Formula, Symmetry, Functional, Volume of the unit cell [Å³], Number of atoms in the cell, Volume per atom [Å³]
B4NP2As, #156, PBEsol, 85.46, 8, 10.68